## A15 trimolybdenum silicide
HSE06 results
remark: without LO-TO splitting
highest optical phonon frequency at Γ: 347 cm⁻¹